Computed values

1. tetragonal As2 Ba2 Mn1 O2 Zn2 in I4/mmm, no. 139: PBEsol volume of the unit cell (Z = 2) 332.1 Å³
2. orthorhombic SmAlO3 (samarium monoaluminate) in Pnma, no. 62: revTPSS volume of the unit cell 209.6 Å³, number of atoms in the cell 20
3. GaYO3 in R-3c: MACE-MPA-0 (machine-learned potential) volume of the unit cell (hexagonal axes, Z = 6) 341.3 Å³, volume per atom 11.38 Å³
4. rhombohedral O1 Tl1 in R-3m, no. 166: r²SCAN volume of the unit cell (hexagonal axes) 199.4 Å³, number of atoms in the cell 12, volume per atom 16.62 Å³
5. tetragonal Hf3 O10 Sr4 in I4/mmm, no. 139: r²SCAN volume of the unit cell 488.9 Å³, number of atoms in the cell 34
6. orthorhombic Se2 Te1 in Ama2, no. 40: r2SCAN+rVV10 volume of the unit cell 403.7 Å³, number of formula units Z 4
7. t-hafnium dioxide: PET-OMAD-S+D3(BJ) (machine-learned potential) volume of the unit cell 63.96 Å³, number of atoms in the cell 6
8. tetragonal Hf3 O8 Si1 in I-42m, no. 121: r²SCAN volume of the unit cell (Z = 2) 253.4 Å³
9. LiCoC4O4 in P-43m: r²SCAN volume of the unit cell 171.9 Å³, number of formula units Z 1
10. tetragonal Fe2 Ge2 Lu1 in I4/mmm, no. 139: r²SCAN volume of the unit cell 161.4 Å³, number of atoms in the cell 10, volume per atom 16.14 Å³
11. 1T-germanium ditelluride: r2SCAN+D4 volume of the unit cell (Z = 1) 85.68 Å³, volume per atom 28.56 Å³
12. orthorhombic As4 Ba2 Co1 Mn3 in Ibam, no. 72: r²SCAN volume of the unit cell 909.6 Å³, number of formula units Z 4, volume per atom 22.74 Å³